Calculated properties

According to r2SCAN+rVV10, Ce$_3$PbTl$_3$Se$_8$ (R-3m) has an energy above the convex hull of 67 meV/atom, a cohesive energy (E<sub>coh</sub>) of 4.30 eV atom⁻¹, a total DOS at the Fermi energy of 0.75 per eV per atom, a bare Sommerfeld coefficient of 26.4 mJ/(mol K²), a D<sub>calc</sub> of 6.58 g cm⁻³ and an energy of formation including the spin-orbit interaction of -1.269 eV atom⁻¹.
According to r²SCAN, Ce<sub>3</sub>Pr<sub>4</sub>PmN<sub>8</sub> (R-3m) has an energy above the convex hull of 2 meV/atom, a total DOS at the Fermi energy of 0.52 per eV per atom, a bare Sommerfeld coefficient of 19.7 mJ/(mol K²), a D<sub>calc</sub> of 7.59 g cm⁻³ and a net magnetization M excluding the 4f moments of praseodymium and promethium of 0.00 μB per formula unit.
At the r2SCAN+rVV10 level, Ba<sub>4</sub>AgAuI<sub>2</sub> (P2/m) shows an energy above the convex hull of 10 meV/atom, a cohesive energy (E<sub>coh</sub>) of 3.40 eV atom⁻¹, a total DOS at the Fermi energy of 0.22 per eV per atom, a bare Sommerfeld coefficient of 4.24 mJ/(mol K²), a D<sub>calc</sub> of 5.56 g cm⁻³ and an energy of formation including the spin-orbit interaction of -1.047 eV atom⁻¹.
According to r²SCAN, ScZr<sub>2</sub>Ga (P4/mmm) has an energy above the convex hull of 83 meV/atom, a cohesive energy (E<sub>coh</sub>) of 4.89 eV atom⁻¹, a total DOS at the Fermi energy of 0.97 per eV per atom, a bare Sommerfeld coefficient of 9.16 mJ/(mol K²) and a D<sub>calc</sub> of 6.03 g cm⁻³.